Simulation summary

SrBi2NiSe5 in P2_1/m, monoclinic by r²SCAN (remark: the magnetic order is undecided) → maximum local magnetic moment 0.55 Bohr magnetons, magnetization 0.00 T, absolute DOS spin polarization at EF 0.00 %, FM stabilisation energy against the most favourable competing order -3 meV per magnetic atom
Cs2SnTe4 in Pnma, orthorhombic by r2SCAN+rVV10 → energy above the convex hull 0.0 meV/atom, cohesive energy (E_coh) 2.93 eV atom⁻¹, volumetric mass density 5.11 g/cm3, E_form (SOC) -0.776 eV atom⁻¹; vs lab value: Cs2SnTe4 (orthorhombic): density = 5.04 g/cm³ (single crystal, calculated from lattice parameters, X-ray)
LaRh2Bi in R-3m, rhombohedral by r²SCAN → density of states at the Fermi energy including spin-orbit interaction 0.74 per eV per atom
Ca2HfO4 in Pbam, orthorhombic, Sb atom occupying a Hf lattice site (Sb_Hf) by the study of a defect (r2SCAN, against HSE06's band edges) → defect formation energy for a midgap Fermi level, minimized over the allowed atomic chemical potentials -0.07 eV
CaMgGeO4 in Pnma by r²SCAN → κL along the highest-κ direction at 300 K (r2SCAN, BTE) 7.97 W m-1 K-1
Ba4Hf3TaO12 in Im-3m, cubic by r²SCAN → volume 14.3 Å^3/atom
Ca4MnF10 in R-3m, rhombohedral, (0001) facet, F termination above Ca, F, F, Ca, F and F, from the bulk band edges by r2SCAN+U → surface EA 1.18 eV
MgHgCd2Se4 in P222_1, orthorhombic, m/n superlattice, m = 2, n = 2 by optB88-vdW → directionally averaged hole effective mass (harmonic mean) 0.170 m₀
Na3MoO3N in Pmn2_1, orthorhombic by r²SCAN (remark: signs depend on the cell's orientation) → piezoelectric coefficient d15 7.0 pC/N, piezoelectric coefficient d24 11.2 pC/N, piezoelectric coefficient d31 13.8 pC/N, piezoelectric coefficient d32 9.4 pC/N, piezoelectric coefficient d33 -32.2 pC/N
VMnRh4Ga2 in P4/mmm by r²SCAN → logarithmic volume derivative of the magnetic moment 0.31, bulk modulus of elasticity 209 GPa
BaRhBiSb in Cmcm, orthorhombic by r2SCAN+rVV10 → 11 component of the elastic stiffness tensor in Voigt notation 104 GPa, 12 component of the elastic stiffness tensor in Voigt notation 39.0 GPa, 13 component of the elastic stiffness tensor in Voigt notation 36.3 GPa, 22 component of the elastic stiffness tensor in Voigt notation 107 GPa, 23 component of the elastic stiffness tensor in Voigt notation 55.3 GPa, 33 component of the elastic stiffness tensor in Voigt notation 123 GPa
K3LaCl6 in P2_1/c, monoclinic by r2SCAN+rVV10 → first-neighbor distance r(La–Cl) 2.78 Å, first-neighbor distance r(K–Cl) 3.02 Å
Ca4GeN4 in P2_1/c, monoclinic, vacant N site (Va_N), 4e Wyckoff site, (x, y, z) = (0.09, 0.75, 0.51) by r2SCAN with HSE06 band edges (remark: further charges may be stable) → E_ZPL (electron capture, initial charge +2) 1.62 eV, lattice reorganization energy λ (e⁻ capture, initial q = +2) 0.59 eV, mean phonon energy Eph for capture of an electron by the +2 charge state 49 meV, lower bound on the Huang–Rhys factor S for electron capture in charge state +2 12.0, classical NMP barrier (e⁻ capture, initial charge state +2) 0.45 eV, PL peak position for radiative electron capture by the +2 charge state 1.03 eV
AgZnAsO4 in I-4, tetragonal, N atom occupying an O lattice site (N_O) by r2SCAN with HSE06 band edges → (-/0) level relative to the valence band maximum 1.72 eV, (-/0) level's depth below the conduction band minimum 1.08 eV
Ti6Pt5Ga in C2/m, monoclinic by r²SCAN → Vzz at the Ga nucleus -7.30 ×10²¹ V/m², Ga quadrupolar asymmetry parameter ηQ 0.07, unsigned quadrupole coupling constant (QCC) of Ga 30.2 MHz, frequency of the uppermost Ga NQR line 15.1 MHz
ScAlCO in R-3m, rhombohedral by HSE06+SOC → intrinsic thermopower at 600 K with a scattering rate proportional to the density of states 134 μV/K, intrinsic thermopower at 900 K with a scattering rate proportional to the density of states 138 μV/K
Mg4Pd2Au3 in C2/m, monoclinic by r²SCAN → theoretical band gap 0.00 eV
LaPd2F11 in I4/mcm, tetragonal by HSE → theoretical smallest direct band-gap energy Eg,dir 3.52 eV, theoretical SOC-corrected band gap 3.49 eV
Mn6NiPt in P4/mmm by r²SCAN → Vzz at the Ni nucleus 0.02 ×10²¹ V/m²
Mg3Ag4In in R-3m, rhombohedral by r²SCAN → first-neighbor distance r(Mg–Ag) 2.84 Å, first-neighbor distance r(Ag–In) 2.89 Å
Rb2BO3 in P6_3/mmc, hexagonal by r2SCAN shifted to the HSE06 gap → theoretical energy difference ΔE (absorption onset minus band gap) 0.11 eV, direct absorption edge (α = 10 μm⁻¹) 2.18 eV, absorption coefficient at 589 nm from direct transitions 0.00 per μm, ideal PCE at 0.5 μm absorber thickness (direct transitions only) 13.1 %
C13H18N2O4S in P-1 by r2SCAN+rVV10 → effective mass of electrons 20.00 m₀
SrTiSi2O7 in Cmcm, at 300 K by r²SCAN → lattice thermal conductivity along the a axis within a single 100 nm grain 4.6 W m-1 K-1, κL along b in a single 100 nm grain 1.8 W m-1 K-1, grain-interior phonon thermal conductivity parallel to c at 100 nm grain size 4.4 W m-1 K-1
Mo2GaC MAX phase in P63/mmc, +2% uniaxial strain along [1-100] by r²SCAN → lowest optical phonon frequency at Γ (imaginary shown as negative) 81.91 cm^-1
Cs2HfIBr5 in I4mm, tetragonal by HSE → theoretical band gap 3.73 eV
La6MnGe2S14 in P3, trigonal by r²SCAN → me* in the ab plane 2.0 m₀, electron effective mass along the c axis 0.82 m₀
PtP2S6 in C2, monoclinic, small electron polaron by r2SCAN+rVV10 → self-trapping energy 0.04 eV, level position below the CBM 0.40 eV, lattice distortion energy 0.36 eV
MgCd2Se2S in Cmc2_1, orthorhombic, vacant S site (Va_S), at the allowed chemical potentials that minimize its formation energy by r2SCAN+rVV10 with HSE06 band edges (remark: further charges may be stable) → E_f(q = +2, EF = E_VBM) -0.70 eV, E_f(q = +1, EF = E_VBM) 0.77 eV, E_f(q = 0, EF = E_VBM) 1.53 eV
Ba2SrCa7 in Cmmm by r²SCAN → mean Bader effective charge QB of Ba 0.51 e, mean Bader effective charge QB of Sr 0.84 e, mean Bader effective charge QB of Ca -0.19 e
junction between BaZrxHf1−xO3 (x = 0.5) and SrHfO3, strained to SrHfO3 (001) by a dielectric-dependent hybrid+SOC (remark: this method failed a lab check: barrier for electrons) → CBO (SrHfO3 − BaZr0.5Hf0.5O3) 0.846 eV
BaCu3As2 in C2/m by r²SCAN → As 4p PDOS per atom integrated over occupied states 4.4, occupied As 4p band center relative to the Fermi level -3.11 eV
BaHfSi3O9 in P-6c2, hexagonal, (0001) facet, half a layer of BaHf termination above 3 O by r²SCAN → displacement of surface barium atoms away from the middle of the slab 0.00 Å, displacement of surface hafnium atoms away from the middle of the slab -0.47 Å